| crystal | symmetry | method | result |
|---|---|---|---|
| BaYCuTe₃ | Cmcm | r2SCAN+rVV10 | mean onsite force constant of the barium atoms 56 N/m; mean onsite force constant of the yttrium atoms 100 N/m; mean onsite force constant of the copper atoms 43 N/m; mean onsite force constant of the tellurium atoms 90 N/m |
| calcium tungstate | P2/c | DFT (r2SCAN) | mean onsite force constant of the calcium atoms 130 N/m; mean onsite force constant of the tungsten atoms 791 N/m; mean onsite force constant of the oxygen atoms 258 N/m |
| Zr₁₁Os₄ | Fm3̄m | DFT (r2SCAN) | mean onsite force constant of the zirconium atoms 135 N/m; mean onsite force constant of the osmium atoms 155 N/m |
| Cd₂BeO₃ | Cmc2₁ | DFT (r2SCAN) | mean onsite force constant of the cadmium atoms 150 N/m; mean onsite force constant of the beryllium atoms 221 N/m; mean onsite force constant of the oxygen atoms 196 N/m |
| MgIn₂GeN₄ | I4̄2m | DFT (r2SCAN) | mean onsite force constant of the magnesium atoms 156 N/m; mean onsite force constant of the indium atoms 254 N/m; mean onsite force constant of the germanium atoms 403 N/m; mean onsite force constant of the nitrogen atoms 259 N/m |
| barium platinate | P6₃mc | DFT (r2SCAN) | mean onsite force constant of the barium atoms 75 N/m; mean onsite force constant of the platinum atoms 678 N/m; mean onsite force constant of the oxygen atoms 200 N/m |
| BaSrAs2 | P-62m | r2SCAN+rVV10 | mean onsite force constant of the barium atoms 90 N/m; mean onsite force constant of the strontium atoms 57 N/m; mean onsite force constant of the arsenic atoms 83 N/m |
| Ba₂RuO₂Se₂ | C2/m | DFT (r2SCAN) | mean onsite force constant of the barium atoms 95 N/m; mean onsite force constant of the ruthenium atoms 265 N/m; mean onsite force constant of the oxygen atoms 153 N/m; mean onsite force constant of the selenium atoms 87 N/m |
| AgBi₂RuO₈ | Cmmm | DFT (r2SCAN) | mean onsite force constant of the silver atoms 214 N/m; mean onsite force constant of the bismuth atoms 271 N/m; mean onsite force constant of the ruthenium atoms 415 N/m; mean onsite force constant of the oxygen atoms 148 N/m |
| ScPtZn | Cmcm | DFT (r2SCAN) | mean onsite force constant of the scandium atoms 113 N/m; mean onsite force constant of the platinum atoms 121 N/m; mean onsite force constant of the zinc atoms 95 N/m |
| Cu2ZnSnSe3S | P1 | DFT (r2SCAN) | mean onsite force constant of the copper atoms 61 N/m; mean onsite force constant of the zinc atoms 95 N/m; mean onsite force constant of the tin atoms 179 N/m; mean onsite force constant of the selenium atoms 131 N/m; mean onsite force constant of the sulfur atoms 141 N/m |
| SrWON₂ | Pca2₁ | DFT (r2SCAN) | mean onsite force constant of the strontium atoms 103 N/m; mean onsite force constant of the tungsten atoms 604 N/m; mean onsite force constant of the oxygen atoms 173 N/m; mean onsite force constant of the nitrogen atoms 293 N/m |